First-principles data

| compound | space group | case | lab value | method | remark | result |
|---|---|---|---|---|---|---|
| orthorhombic ordered Mg0.25Cd0.5Zn0.25O | Imma | - | - | r2SCAN | - | Eg (r2SCAN, no SOC) 0.99 eV |
| Sc3Pt4Si4 | Immm | - | - | r2SCAN | - | bare conduction-electron plasma energy Ep 3.09 eV; unscreened plasma energy (minimum over polarisation directions) 2.27 eV; lowest plasmon energy 18.56 eV; solar absorptance at zero transmittance 53 %; fraction of daylight transmitted by a 10-nm-thick film 23 %; width of the energy range where the principal components of Re ε differ in sign 0.00 eV |
| monoclinic Rb2ReO4 | C2/m | - | - | r2SCAN | - | magnetization M 0.00 μB per atom |
| BaCdSe2O6 | R-3 | - | - | SevenNet-0+D3(BJ) (machine-learned potential) | - | arithmetic mean of the Voigt and Reuss shear moduli 19.39 GPa; Young's modulus (Voigt–Reuss–Hill average) 52.26 GPa; stiffness matrix element C11 105.6 GPa; stiffness matrix element C12 57.96 GPa; stiffness matrix element C13 43.67 GPa; stiffness matrix element C33 55.12 GPa |
| 8H-silicon carbide | - | -1.6% biaxial strain in the (11-20) plane | SiC (6H, P63mc): hole mass 1 m_e (p-type, Hall measurements) | PBEsol | - | direction-averaged hole mass mh (harmonic mean) 0.587 m_0; energy difference ΔE with respect to the unstrained lattice 9.972 meV/atom; mean in-plane stress (negative in compression) -9.034 GPa |
| α-gallium trifluoride | - | - | refractive index 1.457 (at 589 nm) | r2SCAN | - | electronic part of the relative permittivity (εel) 2.23; ionic permittivity 3.86; refractive index n 1.49; birefringence magnitude 0.009; optical reflectivity at photon energies below Eg 0.039; electronic polarizability 3.19 Å³ per formula unit |
| rhombohedral La4Ti3O12 | R-3 | (01-12)-oriented surface, O termination above Ti, from the bulk band edges | - | HSE06 | - | surface EA 2.35 eV |
| orthorhombic palladium diselenide | - | - | - | HSE06 + SOC | - | Seebeck coefficient along a at zero doping and T = 300 K -909 uV/K; Seebeck coefficient along a at zero doping and T = 600 K -485 uV/K; Seebeck coefficient along a at zero doping and T = 900 K -330 uV/K; thermoelectric power of the undoped crystal parallel to the b axis at 300 K -840 uV/K; thermoelectric power of the undoped crystal parallel to the b axis at 600 K -474 uV/K; thermoelectric power of the undoped crystal parallel to the b axis at 900 K -345 uV/K |
| triclinic TlFeSbF6 | P1 | - | - | r²SCAN+U | - | E_hull 80 meV/atom; ρ 5.36 g/cm3; ΔEf with SOC -2.305 eV/atom |
| hexagonal Ba2Al3Ge | P-6m2 | - | - | r2SCAN | - | volume per atom 30.1 Å^3/atom |
| orthorhombic HfNi5 | Cmmm | -3% biaxial strain in the (100) plane | - | PET-OMAD-S (machine-learned potential) | - | lowest optical-branch frequency at the BZ center (negative for an imaginary mode) 119.3 cm-1 |
| monoclinic ZrMoO5 | C2/c | - | - | a fit to the RPA's screening (on r²SCAN's bands) | - | screening wave vector 1.26 Å⁻¹ |
| tetragonal Hf2ZrNbO | P4/mmm | - | - | r2SCAN | - | width of the energy range where the principal components of Re ε differ in sign 0.00 eV; average interband contribution to Im(ε) in the 800–2500 nm range 39 |
| monoclinic CrSbS2 | Pc | - | - | r²SCAN+rVV10 | - | volume per atom 20.2 Å^3/atom |
| tetragonal Ni4Pt | I4/m | (1 1 0)-oriented surface | - | r2SCAN | - | γ_surf 2.47 J m-2 |
| monoclinic La8Ru3Rh | Cm | - | - | r2SCAN | - | formation enthalpy -0.31 eV/atom |
| monoclinic La2Cr2B3 | C2/m | - | - | r2SCAN | - | formation enthalpy -0.26 eV/atom |
| orthorhombic CsLiHgS2 | Cmme | N at the S position | - | HSE06 | - | (2+/+) thermodynamic transition level above the valence band edge 0.25 eV; (2+/+) thermodynamic transition level below the conduction band edge 3.24 eV; (+/0) thermodynamic transition level above the valence band edge 1.88 eV; (+/0) thermodynamic transition level below the conduction band edge 1.61 eV; (0/-) thermodynamic transition level above the valence band edge 2.14 eV; (0/-) thermodynamic transition level below the conduction band edge 1.36 eV |
| monoclinic Zn3GaAl | C2/m | - | - | r2SCAN | - | mean Zn Bader volume 16.6 Å³; mean Ga Bader volume 18.2 Å³; mean Al Bader volume 14.4 Å³ |
| film of hexagonal Li3As(0001) on trigonal SnS2(0001) | - | - | - | r²SCAN+rVV10 | - | work of separation per unit area 0.563 J m-2; shortest nearest-neighbor distance across the interface 2.48 angstrom; interface dipole barrier -2.28 eV |
| rhombohedral Ti2PtNiGe2 | R3m | -1% uniaxial strain along [0001] | - | SevenNet-l3i5 (machine-learned potential) | - | energy difference ΔE with respect to the unstrained lattice 0.756 meV/atom; σ_uniaxial (tensile > 0) -1.462 GPa |
| β-silicon nitride | P63/m | defect pair of Si on the N site and Ti at the Si position | - | HSE06 | - | (3+/2+) thermodynamic transition level above the valence band edge 1.51 eV; (3+/2+) thermodynamic transition level below the conduction band edge 4.26 eV; (2+/+) thermodynamic transition level above the valence band edge 1.73 eV; (2+/+) thermodynamic transition level below the conduction band edge 4.04 eV; (+/0) thermodynamic transition level above the valence band edge 2.61 eV; (+/0) thermodynamic transition level below the conduction band edge 3.17 eV |
| monoclinic ZnBeVBO6 | C2 | temperature: 300, grain: 20 | - | Boltzmann equation in the hybrid HSE06 | - | average lattice thermal conductivity at 300 K from the Boltzmann transport equation (HSE06) 11.98 W/m·K; lattice thermal conductivity along the least conductive direction at 300 K (BTE, HSE06) 9.89 W/m·K; HSE06 Boltzmann-transport lattice thermal conductivity anisotropy (highest/lowest direction) at 300 K 1.54; average fractional linewidth Γ/ω at T = 300 K from the HSE06 phonon BTE 1.49 %; fractional contribution of the wave-like channel to κph at T = 300 K (BTE, HSE06 force constants) 1.97 %; average lattice thermal conductivity at 300 K for a grain size of 20 nm (HSE06) 3.8 W/m·K |
| tetragonal LiGeBO4 | I-4 | Be at the B position | - | r²SCAN with HSE06 band edges | further charges may be stable | emission FWHM at 300 K for electron capture in charge state 0 0.80 eV |